{"compound": "RhTa₂", "space_group": "I4/mcm", "method": "LDA", "conventional cell volume (12 atoms) [Å³]": 197.2}